| crystal | symmetry | theory | result |
|---|---|---|---|
| Hf2ZrGeS8 | Cmmm | SevenNet-l3i5 (machine-learned potential) | volume of the conventional unit cell (24 atoms) 538.1 Å³ |
| Al4Hf3C6 | R-3m, #166 | PET-OMAD-S (machine-learned potential) | volume of the unit cell (hexagonal axes) 459.9 Å³; number of formula units Z 3 |
| As4Se2S2 | C2/c, #15 | r2SCAN+rVV10 | volume of the unit cell 835.5 Å³; number of atoms in the cell 32; volume per atom 26.11 Å³ |
| Ga3AlAs4 | P3m1, #156 | DFT-LDA | volume of the conventional unit cell (8 atoms) 177.8 Å³ |